Calculated properties

* TiYSi2O7 in C2: DFT-HSE06 calculated band gap 3.27 eV